sapphire (Al₂O₃), germanium substitutional on aluminum neighboring a zinc substitutional on aluminum
functional: HSE06
remark: some electrons of Ge_Al–Zn_Al(-4) may be the host's own; Ge_Al–Zn_Al(-4) may not be converged
transition level (2-/4-) above E_v: 8.07 eV
transition level (2-/4-) below E_c: 0.03 eV

orthorhombic Sr₂GaAsTe₅ [Cmc2₁]
functional: r²SCAN+rVV10
hole mass along the a-axis: 0.25 m_e
m_h* along c: 0.27 m_e

monoclinic SrAl₄O₇ [C2/c], oxygen vacancy defect, crystallographic site 4e at (0, 0.47, 0.25), synthesis conditions most favoring the defect
functional: r²SCAN with HSE06 band edges
remark: further charges may be stable
energy of defect formation with the Fermi level at the gap centre: 0.35 eV

ScAgAl2 [P4/mmm]
functional: r2SCAN
Sc-3d N(E_F) per eV per Sc atom: 0.80
Ag-4d N(E_F) per eV per Ag atom: 0.095
Al-3p N(E_F) per eV per Al atom: 0.28

monoclinic Cs₂RbNbBr₈ [P2/m]
functional: r²SCAN+rVV10 shifted to the HSE06 gap
theoretical absorption edge offset above E_g: 0.14 eV
direct absorption edge (α = 10 μm⁻¹): 1.81 eV
direct-transition absorption coefficient α(589 nm): 3.4 per μm
η_max of an ideal 0.5 μm thick solar cell (direct transitions only): 24.8 %

trigonal Cd₃Sn₃Se₅Te [P3m1], cell parameters taken from Cd₃Zn₃Se₅Te
functional: optB88-vdW
N(E) within ~0.4 eV of E_F: 0.305 states/eV per atom

hexagonal Fe₃Sn₂Ge [P6/mmm]
functional: r2SCAN
unscreened intraband plasma energy: 4.54 eV
lowest principal unscreened plasma frequency: 4.13 eV
lowest bulk plasmon energy: 15.74 eV
plasmonic quality factor −ε_1/ε_2 at 633 nm: 0.09
solar absorptivity of the opaque material: 39 %
visible transmittance T_vis at a film thickness of 10 nm: 28 %

cubic NbCo₄Ga [F4̄3m]
functional: r2SCAN
real permittivity ε′ at 633 nm: -3.8
imaginary permittivity ε″ at 633 nm: 24

trigonal TiFe₂P₂ [P3̄m1]
functional: r2SCAN
B_0: 120 GPa

Mg2Ni2H5 [P4/mmm]
functional: r2SCAN
bare plasma frequency ω_pl: 4.80 eV
root mean square (RMS) electron velocity on the Fermi surface: 7.27 ×10⁵ m/s
λ × ρ_0: 17.2 ×10⁻¹⁶ Ω m²
lowest plasma frequency ω_p: 3.18 eV
maximum plasma energy ħω_p: 5.43 eV
resistivity × MFP along the best axis: 13.9 ×10⁻¹⁶ Ω m²

monoclinic CsN₃S₂O₄ [P2₁/c]
functional: r2SCAN
number of electrons in occupied 5p states per Cs atom: 6.0
Cs 5p-band center vs. VBM (occupied states): -6.18 eV
number of electrons in occupied 2p states per N atom: 3.1
N 2p-band center vs. VBM (occupied states): -4.31 eV
number of electrons in occupied 3p states per S atom: 2.3
S 3p-band center vs. VBM (occupied states): -5.42 eV

orthorhombic Sc₂Ga₅Al [Pbam]
functional: r2SCAN
shortest Ga–Al bond length: 2.84 Å
shortest Sc–Ga bond length: 2.86 Å

triclinic CsLiGa₂Se₂Cl₄(12̄0) surface [P1]
functional: r2SCAN
remark: perhaps lowered by a distortion
specific surface energy: 0.20 J m-2

orthorhombic SrYAgSe₃ [Pnma]
functional: r²SCAN+rVV10
distance to the convex hull: 9 meV per atom
cohesive energy E_c: 4.68 eV atom⁻¹
mass per unit volume: 5.70 g/cc

rhombohedral Zn₃GaAlSe₆ [R3], silicon substitutional on gallium
functional: DD-RSH-CAM
remark: further charges may be stable
transition level (1+/1-) above E_v: 2.59 eV
transition level (1+/1-) below E_c: 0.53 eV

Sr2MnCl6 [P21/c]
functional: r²SCAN+U+rVV10 shifted to the HSE06 gap
direct absorption edge (α = 1 μm⁻¹): 5.59 eV
theoretical absorption edge offset above E_g: 0.38 eV
direct absorption edge (α = 10 μm⁻¹): 6.74 eV
direct-transition absorption coefficient α(589 nm): 0.00 per μm
η_max of an ideal 0.5 μm thick solar cell (direct transitions only): 0.0 %

Y2IrIn8 [P4/mmm]
functional: r2SCAN
ρλ along the worst axis: 28.7 ×10⁻¹⁶ Ω m²

tetragonal LaOCl(001)/tetragonal MgGeP₂(001) junction
functional: r²SCAN+rVV10
ideal work of separation: 0.494 J m-2
minimum interfacial distance: 2.60 Å
interfacial dipole energy: -0.307 eV

monoclinic Hf₂CoSb [P2₁/m]
functional: r2SCAN
rigidity modulus: 68.4 GPa
Young's modulus of elasticity: 173 GPa
Poisson ratio: 0.27
mass per unit volume: 11.5 g/cc
B: 123 GPa
A^U: 0.59

MgAl10O16 [R3m]
functional: HSE06
theoretical band gap with SOC: 6.57 eV

cubic Au(110) on top of trigonal SiO₂(011̄1)
functional: r²SCAN+rVV10 with HSE06 band edges
remark: this method failed a lab check: a barrier's change between two metals on one substrate
electron Schottky barrier: 4.31 eV
hole Schottky barrier: 3.56 eV
measured: Au on SiO2 (amorphous): Schottky barrier for electrons = 4.1 eV (film, relative to Al barrier taken as 3.2 eV, MOS C-V flatband voltage)

monoclinic AlNbO₄ [C2/m], oxygen vacancy defect, Wyckoff position 4i (0.37, 0, 0.81), at the chemical potential limit that most favours the defect
functional: r²SCAN with HSE06 band edges
E_f(q = +2, E_F = E_VBM): -4.81 eV
E_f(q = +1, E_F = E_VBM): -1.56 eV

tetragonal Cs₂MgH₄ [I4/mmm]
functional: r2SCAN
m_e* (DOS): 1.2 m_e
N_C (300 K): 3.1e+19 cm^-3
energy separation to the next conduction band: 1.15 eV
hole effective mass: 1.2 m_e
effective hole mass for density of states calculations: 3.7 m_e
N_V (300 K): 1.8e+20 cm^-3

monoclinic MgZn₂STeSe [C2]
functional: PBEsol
lowest zone-centre optic mode frequency (negative when imaginary): 54.25 cm⁻¹
ε_∞ (isotropic average): 6.667
zero-frequency electronic refractive index (directional average): 2.582

NaCl-type SrO
functional: r2SCAN
average Bader volume per Sr atom: 17.0 Å^3
average Bader volume per O atom: 17.3 Å^3

monoclinic NbMo₂Te₆ [C2/m]
functional: r²SCAN+rVV10
average Bader volume per Nb atom: 15.1 Å^3
average Bader volume per Mo atom: 16.0 Å^3
average Bader volume per Te atom: 32.0 Å^3

hexagonal SrSnSi₃O₉ [P6̄c2]
functional: r2SCAN
average Bader charge of Sr: 1.73 e
average Bader charge of Sn: 2.70 e
average Bader charge of Si: 3.33 e
average Bader charge of O: -1.60 e

orthorhombic Co₂(TeO₃)F₂ [Pnma]
functional: r²SCAN+U
Curie–Weiss θ: -39 K

cubic Cs₂NaZnF₆ [Fm3̄m], pressure: 4 GPa
functional: LDA
remark: doubtful: the average over energy may be far from the value at the Fermi level itself, and can even change the other way
N(E) within ~0.2 eV of E_F: 0.980 states/eV per atom

LiNiAmF6 [P-31c]
functional: r²SCAN+U
electron band mass: 47.00 m_e

Fm-3m Au(110) on P21/c As2S3(010)
functional: r²SCAN+rVV10
remark: this method failed a lab check: work of separation
ideal work of separation: 0.803 J m-2

orthorhombic Mn₂CoGe [Imm2], calculated at 300 K
functional: r2SCAN
remark: metallic, and in good metals electrons carry most of the heat; the lattice part leaves out scattering by electrons, so may be too high
lattice thermal conductivity κ_L: 6.4 W m⁻¹ K⁻¹
lattice thermal conductivity κ_pure of isotopically pure material: 6.5 W m⁻¹ K⁻¹
lattice thermal conductivity at a grain size of 100 nm: 5.6 W m⁻¹ K⁻¹
lattice thermal diffusivity α_L: 2.2 mm²/s
isochoric heat capacity Cv: 2.96 MJ/(m³ K)
heat-capacity-weighted relative anharmonic linewidth (% of phonon frequency): 1.7